Calculated properties

AsPdS (space group P213, no. 198), As 3d core level, reference: arsenic, in space group 166 by DFT (r2SCAN) → binding energy from the Fermi level 41.30 eV, binding energy shift -0.40 eV, initial state part of the shift -0.16 eV, screening part of the shift -0.23 eV
Li2BaMg2Si2 (space group R-3m), Si 2p3/2 core level by hybrid DFT (HSE06) (remark: The crystal has few states at the Fermi level, so the lifted electron may raise that level in the supercell, and the energy with it. In r2SCAN such crystals' lines lay up to 0.8 eV above those with the electron taken out) → binding energy from the Fermi level 98.25 eV
Se4Ti3 (space group C2/m, no. 12), Se 3d core level, reference: 2H-NbSe2, in space group 194 by DFT (r2SCAN) → binding energy from the Fermi level 54.15 eV, binding energy shift 1.05 eV, initial state part of the shift 0.86 eV, screening part of the shift 0.19 eV
epsilon-Ti2N (space group P42/mnm), Ti 2p core level, reference: titanium, in space group 194 by DFT (r2SCAN) → binding energy from the Fermi level 453.94 eV, binding energy shift 0.14 eV, initial state part of the shift 0.00 eV, screening part of the shift 0.13 eV
rhombohedral LaNiO3, La 3d5/2 core level by r²SCAN+U → binding energy from the Fermi level 829.61 eV